DFT results

Crystal & Symmetry & System & Functional & Remark & Result \\
\hline
tetragonal Al$_{2}$TeSe$_{2}$ & I4$_{1}$md & point defect $\mathrm{Te_{Se}}$ & r2SCAN+rVV10 with HSE06 band edges & further charges may be stable & (0/2−) thermodynamic transition level above the valence band edge 3.10 eV; (0/2−) thermodynamic transition level below the conduction band edge 0.19 eV \\
tetragonal Co$_{2}$B & I4/mcm & (001) in-plane biaxial strain of +1.6% & MACE-MPA-0 (machine-learned potential) & - & minimum optical phonon frequency ω$_{min}$ at the Γ point (imaginary modes negative) 153.4 cm^-1 \\
orthorhombic Hf$_{2}$TiIr$_{2}$In$_{3}$ & Amm2 & - & r2SCAN & - & colour parameter L* 80; CIELAB red-green coordinate a* 1; CIE b* 2; C*$_{ab}$ 3 \\
orthorhombic ordered Sn$_{0.875}$Ge$_{0.125}$O$_{2}$ & Immm & point defect $\mathrm{H_{i}}$ & HSE06 & - & (+/0) thermodynamic transition level above the valence band edge 2.81 eV; (+/0) thermodynamic transition level below the conduction band edge 0.02 eV \\
tetragonal Sr$_{2}$MnTiO$_{6}$ & P4/mmm & - & r2SCAN+U & - & energy separation to the next valence band of the same spin 0.00 eV \\
ScAlN2 & I41/amd & - & PET-OMat-S (machine-learned potential) & - & atomic volume 10 Å³ per atom \\
Ti2NbSi6 & C222 & (110) surface, ending in half a plane of Ti over 2 Si & r2SCAN & - & E$_{surf}$ 2.0 J m⁻² \\
rhombohedral Ba$_{8}$SrAu$_{6}$ & R$\bar{3}$ & - & r2SCAN+rVV10 & - & mean atoms-in-molecules (AIM) charge on Ba 0.93 e; mean atoms-in-molecules (AIM) charge on Sr 1.38 e; mean atoms-in-molecules (AIM) charge on Au -1.46 e \\
monoclinic Ag$_{6}$Au$_{2}$Zn & C2/m & - & r2SCAN & - & unscreened plasma energy of the conduction electrons 7.68 eV; minimum unscreened ħω_p over polarizations 7.36 eV; localised surface plasmon Q factor (−ε$_{1}$/ε$_{2}$) for 633 nm light 3.4; solar absorptance α$_{s}$ (opaque) 15 %; visible light transmittance of a 10 nm film 49 %; energy width ΔE of the hyperbolic window 0.00 eV \\
hexagonal SrAgSb & P6$_{3}$/mmc & - & r2SCAN+rVV10 & - & computed direct band gap 0.70 eV; computed electronic band gap E$_{g}$ with SOC included 0.00 eV \\
tetragonal Na$_{2}$LiSbTe$_{4}$ & I$\bar{4}$ & - & PBEsol & - & atomic volume 33 Å³ per atom \\
rhombohedral ordered Na$_{0.5}$Li$_{0.5}$CaCl$_{3}$ & R3 & - & r2SCAN+rVV10 & - & EFG V$_{zz}$ (Na) 0.185 ×10²¹ V/m²; sodium electric field gradient (EFG) asymmetry parameter 0.00; magnitude of C$_{Q}$(Na) 0.466 MHz; frequency of the uppermost Na NQR line 0.233 MHz; EFG V$_{zz}$ (Li) 0.009 ×10²¹ V/m²; lithium electric field gradient (EFG) asymmetry parameter 0.00 \\
monoclinic Ag$_{2}$In$_{2}$GeS$_{6}$ & Cc & - & r2SCAN & - & max. phonon frequency 437 cm^-1; centroid of the phonon DOS 186 cm^-1; T$_{D}$ derived from the average phonon frequency 357 K; widest gap in the phonon density of states 53 cm^-1; energy of zero-point lattice vibrations 34.6 meV per atom; isochoric specific heat capacity (298 K) 0.353 J g⁻¹ K⁻¹ \\
rhombohedral La$_{3}$SnO$_{6}$ & R$\bar{3}$ & CB electrons & HSE06+SOC & - & Seebeck coefficient at 600 K and a carrier concentration of 1e+18 cm⁻³ -726 μV K⁻¹; Seebeck coefficient at 600 K and a carrier concentration of 1e+19 cm⁻³ -527 μV K⁻¹; Seebeck coefficient at 600 K and a carrier concentration of 1e+20 cm⁻³ -328 μV K⁻¹; Seebeck coefficient at 600 K and a carrier concentration of 1e+21 cm⁻³ -116 μV K⁻¹ \\
monoclinic Zr$_{2}$Nb$_{4}$Ge$_{3}$C$_{3}$ & C2/c & - & r2SCAN & - & shortest Nb–C distance 2.20 Å; shortest Zr–C distance 2.30 Å; shortest Nb–Ge distance 2.77 Å \\
orthorhombic Na$_{2}$TiVO$_{5}$ & Cmc2$_{1}$ & - & r2SCAN+U & - & conduction-band density-of-states effective mass 7.8 m_0; conduction-band effective DOS at room temperature 5.5e+20 per cm³; spacing of the two lowest conduction bands in the spin channel of the CBM 0.00 eV; energy separation to the opposite-spin conduction band minimum 0.41 eV; effective hole mass 8.3 m_0; density-of-states mass m$_{d}$* for holes 9.3 m_0 \\
tetragonal ordered Ga$_{0.2}$Al$_{0.8}$N & I$\bar{4}$ & - & PET-MAD-S 1.6 (machine-learned potential) & - & minimum optical phonon frequency ω$_{min}$ at the Γ point (imaginary modes negative) 256.1 cm^-1; orientation-averaged phonon thermal conductivity at room temperature 97.91 W m⁻¹ K⁻¹; lattice thermal conductivity perpendicular to the c axis at room temperature 100.9 W m⁻¹ K⁻¹; lattice thermal conductivity in the c direction at room temperature 91.95 W m⁻¹ K⁻¹; Tr(κ$_{L}$)/3 at room temperature with zero isotopic mass variance 101.7 W m⁻¹ K⁻¹ \\
monoclinic CuScSeS & C2/m & CB electrons & HSE06+SOC & - & maximum PF/τ at room temperature 13 ×10¹⁰ W/(m K² s); maximum PF/τ at 600 K 33 ×10¹⁰ W/(m K² s); maximum PF/τ at 900 K 62 ×10¹⁰ W/(m K² s) \\
cubic ZrHg$_{3}$ & Pm$\bar{3}$m & - & r2SCAN & - & plasma frequency ω$_{p}$ 4.68 eV; v$_{F}$,rms 4.67 ×10⁵ m/s; resistivity–mean free path product (ρλ) 11.7 ×10⁻¹⁶ Ω m² \\
Ta2Se & P4/nmm & - & r2SCAN & - & median-to-maximum ratio of the plasma frequencies along the three principal axes 1; total solar absorptance of a smooth, flat surface 45 %; daylight transmittance at a film thickness of 10 nm 31 %; localised surface plasmon Q factor (−ε$_{1}$/ε$_{2}$) for 633 nm light 0.10; power reflection coefficient at 633 nm 53 %; reflectance difference between polarizations at 633 nm 7 points \\
tetragonal La$_{4}$Co$_{3}$Ga$_{16}$ & P4/mmm & - & r2SCAN & - & plasma frequency ω$_{p}$ 2.44 eV; v$_{F}$,rms 4.76 ×10⁵ m/s; resistivity–mean free path product (ρλ) 41.3 ×10⁻¹⁶ Ω m²; minimum unscreened plasma frequency 1.44 eV; ħω_p (max) 2.81 eV; resistivity scaling figure of merit ρλ for the best axis 31.8 ×10⁻¹⁶ Ω m² \\
orthorhombic K$_{4}$Zn$_{4}$H$_{6}$Te$_{3}$ & Cmc2$_{1}$ & - & r2SCAN+rVV10 & - & density 3.55 g cm⁻³; energy relative to the most stable decomposition products 79 meV per atom; E$_{coh}$ 2.33 eV atom⁻¹ \\
orthorhombic CaYAuSi$_{3}$ & Fmmm & - & r2SCAN & - & absorptive part ε$_{2}$ of the interband dielectric function averaged from 800 to 2500 nm 12 \\
hexagonal TlCoCl$_{3}$ & P6$_{3}$/mmc & - & r2SCAN+U & - & magnitude of the spin contribution to the cobalt magnetic moment in the presence of SOC 2.65 μ_B \\
trigonal SiC & P3m1 & point defect $\mathrm{C_{i}}$ & r2SCAN with HSE06 band edges & - & number of unpaired electrons (q = +2) 0.00; number of unpaired electrons (q = +1) 1; number of unpaired electrons (q = 0) 2; number of unpaired electrons (q = -1) 1 \\
hexagonal NbIrIn & P$\bar{6}$2m & - & r2SCAN & - & Nb-4d N(E$_{F}$) per eV per Nb atom 0.64; Ir-5d N(E$_{F}$) per eV per Ir atom 0.31; In-5s N(E$_{F}$) per eV per In atom 0.009; In-5p N(E$_{F}$) per eV per In atom 0.18 \\
orthorhombic Zr$_{4}$AuC$_{2}$ & Cmcm & - & r2SCAN & - & shear modulus G 92.2 GPa; Young's modulus of elasticity 234 GPa; Poisson ratio 0.27; density 8.28 g cm⁻³; modulus of hydrostatic compression 169 GPa; universal elastic anisotropy index 0.18 \\
rhombohedral VSiF$_{6}$ & R$\bar{3}$ & - & r2SCAN+SOC & - & net spin magnetization 0.38 T \\
Ba4RhSbO8 & Cmmm & interstitial O & r2SCAN with HSE06 band edges & further charges may be stable & (0/2−) thermodynamic transition level above the valence band edge 1.84 eV; (0/2−) thermodynamic transition level below the conduction band edge 0.00 eV \\
δ-WN & P-6m2 & La substituting for W, 1 in 18 & PET-MAD-S 1.6 (machine-learned potential) & - & ΔE$_{sub}$ -0.6 eV \\
pyrope (Mg$_{3}$Al$_{2}$Si$_{3}$O$_{12}$) & - & - & r2SCAN & - & conduction-band density-of-states effective mass 0.41 m_0; conduction-band effective DOS at room temperature 6.6e+18 per cm³; energy of the next conduction band above the lowest one 2.12 eV; effective hole mass 8.2 m_0; density-of-states mass m$_{d}$* for holes 13 m_0; valence band effective density of states N$_{v}$ at room temperature 1.1e+21 per cm³ \\
triclinic C$_{17}$H$_{18}$N$_{2}$O$_{3}$ & P$\bar{1}$ & - & r2SCAN+rVV10 & - & electron effective mass m$_{e}$* at 2° from a 2.9 m_0; electron effective mass m$_{e}$* at 9° to [1$\bar{1}$$\bar{1}$] 32 m_0 \\